Calculated properties

Crystal; Symmetry; Functional; Position of the reflectivity dip [nm]; Reflectivity at the bottom of the spectral dip [%]
Cu2Al3; R-3m, rhombohedral; r²SCAN; 420; 70
NaTlTe2; P-6m2, hexagonal; r²SCAN+rVV10; 510; 18
Mg3Pt12In; P4/mmm; r²SCAN; 670; 61
Y3RuGe3; C2/m, monoclinic; r²SCAN; 660; 40
NbNi6Al; P-6m2; r²SCAN; 480; 59
La2Pd4GeSb3; P-4m2, tetragonal; r²SCAN; 690; 45
Zr4GaAsN2; P-6m2, hexagonal; r²SCAN; 520; 51
La6CN2F3; C2/m; r²SCAN; 450; 15
ZrRuGa; P-62m, hexagonal; r²SCAN; 650; 44
Fe5IrPt2; I4/mmm, tetragonal; r²SCAN; 440; 52
MgCo2Sn4; R-3m; r²SCAN; 430; 46
Ti3AlC2 MAX phase; -; r²SCAN; 540; 45